DFT results

LDA predicts that ordered Sn₀.₅Si₁.₅GeC in R3m has a conventional cell volume (hexagonal axes) of 375.1 Å³ and a number of atoms in the cell of 24.

GGA-PBEsol gives AgAu2Sb in Pmmm a unit cell volume of 83.80 Å³, a number of formula units Z of 1 and a volume per atom of 20.95 Å³.

r²SCAN gives KBiSiO₅ in P321 a cell volume V of 222.2 Å³ and a number of atoms in the cell of 16.

r²SCAN+rVV10 gives LaSnOTe₂ in P4/nmm a cell volume V of 280.4 Å³ and a number of formula units Z of 2.

LDA predicts that KAsTe₂ in R3m has a unit cell volume (hexagonal axes, 12 atoms) of 360.1 Å³.

r²SCAN gives LaLu₂AlO₆ in R3 a unit-cell volume (hexagonal axes) of 394.2 Å³ and a number of atoms in the cell of 30.

r²SCAN+U gives Au₁₁V₆O₂₆ in P1̄ a volume of the conventional unit cell (Z = 1) of 628.2 Å³ and a volume per atom of 14.61 Å³.

r²SCAN+rVV10 gives Rb₂TaCl₄F₂ in C2/m a volume of the conventional unit cell of 453.8 Å³, a number of formula units Z of 2 and a volume per atom of 25.21 Å³.

GGA-PBEsol predicts that NbCoAs in Pnma has a cell volume V (Z = 4) of 163.3 Å³ and a volume per atom of 13.61 Å³.

GGA-PBEsol gives ZnMoO₄ in P2₁/c a volume of the unit cell of 624.9 Å³ and a number of formula units Z of 4.

PET-OMAD-S+D3(BJ) (machine-learned potential) gives InAl₇N₈ in Pm a cell volume V of 173.6 Å³, a number of formula units Z of 1 and a volume per atom of 10.85 Å³.

r²SCAN gives TlThVTe₅ in Pmma a unit cell volume of 534.1 Å³ and a number of atoms in the cell of 16.

CHGNet 0.3.0 (machine-learned potential) gives GeSi₂N₄ in R3m a conventional cell volume (hexagonal axes, 42 atoms) of 382.1 Å³.

r²SCAN gives Ag₃PtAu₄Al₈ in P1 a cell volume V of 269.9 Å³ and a number of formula units Z of 1.

HSE gives Nb₃VC₂Si₂ in Pm a unit cell volume of 105.3 Å³ and a number of atoms in the cell of 8.

r²SCAN gives K₂Pb₃P in R3̄m a volume of the conventional unit cell (hexagonal axes, 18 atoms) of 565.2 Å³.